Computed values

1. RaBaO2 (P-3m1, trigonal): r²SCAN net moment 0.00 μB/formula unit
2. CsMnBr3 (P63/mmc, hexagonal): r²SCAN (remark: not the ground state) net moment 5.0 μB/formula unit
3. Pb12Ti11TcO35F (P4mm, tetragonal): r²SCAN net moment 0.00 μB/formula unit
4. TiO2 (I4/mmm, tetragonal): r2SCANh net moment 0.00 μB/formula unit
5. Y6C3I7 (Cm, monoclinic): r2SCAN+rVV10 net moment 0.00 μB/formula unit
6. Co3PtNi3 (P63/m, hexagonal): HSE06 net moment 8.92 μB/formula unit
7. BaHf2SnO6 (R3m, rhombohedral): r2SCAN+rVV10 net moment 0.00 μB/formula unit
8. FeCo2Pb (Fm-3m): HSE06 net moment 6.29 μB/formula unit
9. MgIr2CoC (P4/mmm, tetragonal): r²SCAN (remark: doubtful; another spin order may be lower) net moment 1.64 μB/formula unit
10. BaGaF (Cmcm, orthorhombic): r²SCAN net moment 0.00 μB/formula unit
11. BaReF6 (R-3m): PBEsol net moment 3.00 μB/formula unit
12. Rb2HgCl4 (I4/mmm): r²SCAN net moment 0.00 μB/formula unit
13. RbTlO (C2/m, monoclinic): r2SCAN+rVV10 net moment 0.00 μB/formula unit
14. TiSn3O8 (P2): r2SCAN+rVV10 net moment 0.00 μB/formula unit
15. Y2CuGe3 (Fmmm): PBEsol net moment 0.00 μB/formula unit
16. Ni4Al (I4/m, tetragonal): r²SCAN net moment 1.53 μB/formula unit
17. Sc5Hf3N8 (R-3m, rhombohedral): r²SCAN net moment 0.00 μB/formula unit
18. wurtzite GeC (P63mc, hexagonal): r²SCAN net moment 0.00 μB/formula unit
19. Rh2Pd5Au6Hg2Cd12 (Cmmm, orthorhombic): PBEsol net moment 0.00 μB/formula unit
20. CuAuTe4 (P2/c, monoclinic): r2SCAN+rVV10 net moment 0.00 μB/formula unit
21. MnTa4S8 (P63/mmc, hexagonal): r²SCAN net moment 3.96 μB/formula unit
22. CoPtPd2 (I-4m2, tetragonal): HSE12 (remark: another spin order may be lower) net moment 3.36 μB/formula unit
23. SnSb32O47 (P1): r2SCANh net moment 0.00 μB/formula unit
24. spinel Sn3N4 (Fd-3m): r²SCAN net moment 0.00 μB/formula unit